Calculated properties

Compound  Space group  Method  Result  experimental value
CsTl2SbBr6  R3  r²SCAN+rVV10  energy above hull 87 meV/atom; cohesive energy 2.74 eV/atom; density 4.76 g/cm³; formation energy with spin-orbit coupling -0.979 eV/atom  -
SrEu2Ti2O7  I4/mmm  DFT (r2SCAN)  energy above hull 0.0 meV/atom; cohesive energy 6.36 eV/atom; density 6.52 g/cm³  -
RbCuGa2Br8  P-3  r²SCAN+rVV10  energy above hull 23 meV/atom; cohesive energy 2.95 eV/atom; density 4.39 g/cm³  -
tin sulfide SnS2  R-3m  r²SCAN+rVV10  energy above hull 0.0 meV/atom; cohesive energy 3.73 eV/atom; density 4.34 g/cm³; formation energy with spin-orbit coupling -0.514 eV/atom  SnS2 (P-3m1): cohesive energy 3.49 eV per atom (heats of formation), formation enthalpy -153.6 kJ/mol (298 K); SnS2 (hexagonal, P-3m1): density 4.5 g/cm³
Ba2Sr2Sb2S  I4/mmm  r²SCAN+rVV10  energy above hull 45 meV/atom; cohesive energy 4.01 eV/atom; density 4.45 g/cm³; formation energy with spin-orbit coupling -1.586 eV/atom  -
Y4N2Te2S  C2/m  DFT (r2SCAN)  energy above hull 2 meV/atom; cohesive energy 5.69 eV/atom; density 5.10 g/cm³; formation energy with spin-orbit coupling -1.955 eV/atom  -
sodium lithium palladium oxide Na2Li2PdO4  C2/m  DFT (r2SCAN)  energy above hull 61 meV/atom; cohesive energy 3.74 eV/atom; density 4.06 g/cm³  -
AlPS4  P222  r²SCAN+rVV10  energy above hull 23 meV/atom; cohesive energy 3.93 eV/atom; density 2.04 g/cm³  -
rubidium gallium protactinium bromide RbGaPaBr6  P-31c  r²SCAN+rVV10  energy above hull 61 meV/atom; cohesive energy 3.68 eV/atom; density 4.10 g/cm³; formation energy with spin-orbit coupling -1.497 eV/atom  -
Tl3CmBr6  P2_1/c  r²SCAN+rVV10  energy above hull 43 meV/atom; cohesive energy 3.39 eV/atom; density 6.34 g/cm³; net moment 7 μB per formula unit; formation energy with spin-orbit coupling -1.323 eV/atom  -
LaPuCl6  P-6  r²SCAN+rVV10  energy above hull 3 meV/atom; cohesive energy 4.67 eV/atom; density 4.83 g/cm³; formation energy with spin-orbit coupling -2.670 eV/atom  -
AgC4N3  Ima2  r²SCAN+rVV10  energy above hull 525 meV/atom; cohesive energy 5.54 eV/atom; density 2.77 g/cm³  -
LiGd2RuO6  P21/c  DFT (r2SCAN)  energy above hull 0.0 meV/atom; cohesive energy 5.97 eV/atom; density 7.47 g/cm³  -
Li3Sr2C6O6N6F  P6_3/m  DFT (r2SCAN)  energy above hull 2 meV/atom; cohesive energy 5.66 eV/atom; density 3.14 g/cm³  -
Al2Se2ICl  Cm  r²SCAN+rVV10  energy above hull 26 meV/atom; cohesive energy 3.73 eV/atom; density 3.49 g/cm³; formation energy with spin-orbit coupling -1.111 eV/atom  -
Tl2PbGeCl6  C2/m  r²SCAN+rVV10  energy above hull 65 meV/atom; cohesive energy 3.15 eV/atom; density 5.04 g/cm³; formation energy with spin-orbit coupling -1.105 eV/atom  -